Calculations on In3 P1 Sb2 (I-4m2) with DFT (PBEsol) yield a unit cell volume of 376.1 Å³ and a number of formula units Z of 2. Calculations on Cu1 Mg1 O4 V1 (Cmcm) with r2SCAN+U yield a conventional cell volume of 307.2 Å³ and a number of atoms in the cell of 28. With DFT-LDA, we obtain for Sc1 Se1 (P-3m1) a unit cell volume of 252.6 Å³, a number of atoms in the cell of 12 and a volume per atom of 21.05 Å³. Calculations on nisbite (NiSb2) with PET-MAD-S 1.6 (machine-learned potential) yield a unit cell volume of 127.1 Å³ and a number of formula units Z of 2. Calculations on TlPbCl2Br (Pmma) with SevenNet-l3i5 (machine-learned potential) yield a cell volume V (10 atoms) of 388.3 Å³. Calculations on Mo7 S16 Tc1 (Amm2) with r2SCAN+rVV10 yield a unit cell volume (Z = 2) of 866.9 Å³ and a volume per atom of 18.06 Å³. With DFT (PBEsol), we obtain for Li4 O8 S1 Se1 (P-1) a volume of the conventional unit cell of 347.8 Å³, a number of atoms in the cell of 28 and a volume per atom of 12.42 Å³. Calculations on S5 Te3 Ti1 V3 (P3m1) with rev-vdW-DF2 yield a cell volume of 244.4 Å³ and a number of formula units Z of 1. Calculations on AlBAs2 (R3m) with DFT (r2SCAN) yield a volume of the conventional unit cell (hexagonal axes, 24 atoms) of 437.2 Å³. Calculations on ordered Hf0.75Zr0.25O2 (I-42m) with MACE-MPA-0 (machine-learned potential) yield a unit-cell volume (24 atoms) of 273.7 Å³ and a volume per atom of 11.41 Å³. Calculations on LiNbO2 (P63/mmc) with r2SCAN+rVV10 yield a conventional cell volume of 75.44 Å³ and a number of formula units Z of 2. Calculations on TcO3·H2O (Cm) with DFT (r2SCAN) yield a cell volume V (Z = 2) of 149.2 Å³. Calculations on Ga2 O3 (C2/m) with hybrid DFT (HSE06) yield a volume of the conventional unit cell (Z = 6) of 330.3 Å³. Calculations on As1 Cl5 Rb2 (P21/c) with r2SCAN+rVV10 yield a volume of the unit cell of 929.3 Å³ and a number of atoms in the cell of 32. With DFT-LDA, we obtain for Co1 Pt3 (P4/nmm) a conventional cell volume of 109.4 Å³ and a number of formula units Z of 2. Calculations on Mg3N2 (P63/mmc) with DFT-LDA yield a unit cell volume of 121.8 Å³ and a number of formula units Z of 2. With DFT (PBEsol), we obtain for Au3 Hg2 (C2/m) a volume of the conventional unit cell of 184.7 Å³ and a number of formula units Z of 2. Calculations on TiTaCu (P4/nmm) with DFT (r2SCAN) yield a unit cell volume of 92.84 Å³ and a number of formula units Z of 2. Calculations on Cl2 Pb1 (P21/m) with DFT (r2SCAN) yield a cell volume V of 178.8 Å³ and a number of formula units Z of 2. Calculations on As1 Ca1 Cl1 Hg1 (R-3m) with PET-OMAD-S+D3(BJ) (machine-learned potential) yield a conventional cell volume (hexagonal axes) of 552.9 Å³ and a number of atoms in the cell of 24. With r2SCANh, we obtain for Al5 Cu12 In6 S24 Tl1 (P1) a unit cell volume of 963.8 Å³ and a number of atoms in the cell of 48. With DFT (r2SCAN), we obtain for Ag1 Au1 S4 (P2/c) a unit cell volume (Z = 2) of 250.1 Å³. Calculations on Cs2KCuF6 double perovskite with HSEsol yield a unit cell volume of 697.4 Å³ and a number of atoms in the cell of 40. With DFT (r2SCAN), we obtain for Co1 Mn9 N12 Zn2 (P3m1) a unit cell volume (Z = 1) of 262.6 Å³.